Simulation summary

[r²SCAN+rVV10] melt-quenched amorphous Si0.78La0.22OxNy (N/(N+O) = 0.47) (remark: a learned potential made the glass): mass density = 3.760 g cm⁻³, Young's modulus = 118.654 GPa, average cation coordination = 4.625, average distance between bonded atoms = 1.979 angstrom, E_form = -2.215 eV atom⁻¹
[DFT (r2SCAN)] VSiP in C2/m: Vzz at the V nucleus = -2.00 ×10²¹ V/m², asymmetry parameter of the electric field gradient at V = 0.11, size of the V NMR quadrupolar coupling CQ = 2.51 MHz, highest pure quadrupole resonance frequency of vanadium = 0.537 MHz, Vzz at the Si nucleus = -0.77 ×10²¹ V/m², asymmetry parameter of the electric field gradient at Si = 0.25